Computed values

Ga$_{3}$Al$_{3}$P$_{5}$As [No. 156] by DFT (PBEsol) → hole mass (harmonic mean over directions) 0.334 m_e, shear modulus (Hill average) 46.40 GPa, Young's modulus (Hill average) 117.3 GPa, elastic constant C11 150.9 GPa, elastic constant C12 54.87 GPa